First-principles data

At the r2SCAN level, Li$_3$Sc$_2$PuSe$_6$ in C2/m shows an average QTAIM atomic volume of Li of 4.0 Å³, an average QTAIM atomic volume of Sc of 10.9 Å³, an average QTAIM atomic volume of Pu of 20.7 Å³ and an average QTAIM atomic volume of Se of 34.7 Å³.
At the r2SCAN level, Ca$_2$Ir$_4$Ga$_3$Ge in P-4m2 shows an average QTAIM atomic volume of Ca of 13.3 Å³, an average QTAIM atomic volume of Ir of 24.7 Å³, an average QTAIM atomic volume of Ga of 13.7 Å³ and an average QTAIM atomic volume of Ge of 15.9 Å³.
At the r2SCAN level, YSc4In5 in P4/mmm shows an average QTAIM atomic volume of Y of 18.2 Å³, an average QTAIM atomic volume of Sc of 13.9 Å³ and an average QTAIM atomic volume of In of 31.4 Å³.
At the r2SCAN level, ordered Sr$_{2.5}$Ca$_{0.5}$Zn$_2$ in P4/mmm shows an average QTAIM atomic volume of Sr of 24.0 Å³, an average QTAIM atomic volume of Ca of 54.6 Å³ and an average QTAIM atomic volume of Zn of 39.1 Å³.
According to r2SCAN+rVV10, BaAuSb$_3$ in P2$_1$/m has an average QTAIM atomic volume of Ba of 27.6 Å³, an average QTAIM atomic volume of Au of 26.6 Å³ and an average QTAIM atomic volume of Sb of 30.7 Å³.
According to r2SCAN+rVV10, CsAgZrSe$_2$S in P2$_1$/m has an average QTAIM atomic volume of Cs of 36.5 Å³, an average QTAIM atomic volume of Ag of 19.0 Å³, an average QTAIM atomic volume of Zr of 13.4 Å³, an average QTAIM atomic volume of Se of 33.3 Å³ and an average QTAIM atomic volume of S of 28.3 Å³.
At the r2SCAN level, Co8RhS8 in Fm-3m shows an average QTAIM atomic volume of Co of 10.5 Å³, an average QTAIM atomic volume of Rh of 14.8 Å³ and an average QTAIM atomic volume of S of 17.3 Å³.
At the r2SCAN level, YSc$_2$AgO in P4/mmm shows an average QTAIM atomic volume of Y of 16.1 Å³, an average QTAIM atomic volume of Sc of 13.2 Å³, an average QTAIM atomic volume of Ag of 37.1 Å³ and an average QTAIM atomic volume of O of 12.3 Å³.
At the r2SCAN level, Ba$_2$Cu$_3$ in R-3m shows an average QTAIM atomic volume of Ba of 30.1 Å³ and an average QTAIM atomic volume of Cu of 27.8 Å³.
At the r2SCAN+U level, In$_2$GaCrO$_6$ in R3 shows an average QTAIM atomic volume of In of 11.8 Å³, an average QTAIM atomic volume of Ga of 7.1 Å³, an average QTAIM atomic volume of Cr of 7.8 Å³ and an average QTAIM atomic volume of O of 11.9 Å³.
At the r2SCAN level, CsCl-type LaCd in Pm-3m shows an average QTAIM atomic volume of La of 27.2 Å³ and an average QTAIM atomic volume of Cd of 33.5 Å³.
At the r2SCAN level, Ti$_4$Ta$_2$Al$_3$N$_3$ in C2/c shows an average QTAIM atomic volume of Ti of 9.9 Å³, an average QTAIM atomic volume of Ta of 16.9 Å³, an average QTAIM atomic volume of Al of 18.1 Å³ and an average QTAIM atomic volume of N of 10.5 Å³.
According to r2SCAN, Ti$_4$VRu$_3$ in Pmmm has an average QTAIM atomic volume of Ti of 9.9 Å³, an average QTAIM atomic volume of V of 15.1 Å³ and an average QTAIM atomic volume of Ru of 21.1 Å³.
At the r2SCAN+rVV10 level, Ba$_2$GeTe$_5$ in Cm shows an average QTAIM atomic volume of Ba of 29.9 Å³, an average QTAIM atomic volume of Ge of 20.7 Å³ and an average QTAIM atomic volume of Te of 43.9 Å³.
According to r2SCAN, ScPd4Ag3 in I4/mmm has an average QTAIM atomic volume of Sc of 10.0 Å³, an average QTAIM atomic volume of Pd of 17.7 Å³ and an average QTAIM atomic volume of Ag of 16.3 Å³.
At the r2SCAN level, SrScPt$_2$Al in I-4m2 shows an average QTAIM atomic volume of Sr of 18.5 Å³, an average QTAIM atomic volume of Sc of 11.2 Å³, an average QTAIM atomic volume of Pt of 33.6 Å³ and an average QTAIM atomic volume of Al of 9.9 Å³.
At the r2SCAN level, La$_3$Ni$_2$Rh$_2$Si$_4$ in Immm shows an average QTAIM atomic volume of La of 20.8 Å³, an average QTAIM atomic volume of Ni of 14.6 Å³, an average QTAIM atomic volume of Rh of 23.2 Å³ and an average QTAIM atomic volume of Si of 17.9 Å³.
According to r2SCAN, Na$_3$Rh$_3$TiS$_8$ in R-3m has an average QTAIM atomic volume of Na of 9.3 Å³, an average QTAIM atomic volume of Rh of 14.0 Å³, an average QTAIM atomic volume of Ti of 8.9 Å³ and an average QTAIM atomic volume of S of 25.4 Å³.
According to r2SCAN, Zr$_4$FeN$_2$ in Cmcm has an average QTAIM atomic volume of Zr of 14.4 Å³, an average QTAIM atomic volume of Fe of 22.4 Å³ and an average QTAIM atomic volume of N of 12.9 Å³.
According to r2SCAN+rVV10, elpasolite Cs$_2$NaHoCl$_6$ has an average QTAIM atomic volume of Cs of 38.3 Å³, an average QTAIM atomic volume of Na of 8.6 Å³, an average QTAIM atomic volume of Ho of 14.2 Å³ and an average QTAIM atomic volume of Cl of 33.2 Å³.
According to r2SCAN, strontium scandate in C2/c has an average QTAIM atomic volume of Sr of 17.1 Å³, an average QTAIM atomic volume of Sc of 8.5 Å³ and an average QTAIM atomic volume of O of 14.9 Å³.
At the r2SCAN level, Pd$_2$CuIn in I4/mmm shows an average QTAIM atomic volume of Pd of 17.0 Å³, an average QTAIM atomic volume of Cu of 12.2 Å³ and an average QTAIM atomic volume of In of 14.8 Å³.
According to r2SCAN+rVV10, Sr$_4$TlSb$_3$O in I4/mcm has an average QTAIM atomic volume of Sr of 20.8 Å³, an average QTAIM atomic volume of Tl of 32.9 Å³, an average QTAIM atomic volume of Sb of 46.7 Å³ and an average QTAIM atomic volume of O of 19.2 Å³.
At the r2SCAN+rVV10 level, HgC$_4$N$_2$H$_4$Br$_2$ in C2/m shows an average QTAIM atomic volume of Hg of 20.1 Å³, an average QTAIM atomic volume of C of 10.0 Å³, an average QTAIM atomic volume of N of 14.0 Å³, an average QTAIM atomic volume of H of 5.8 Å³ and an average QTAIM atomic volume of Br of 36.0 Å³.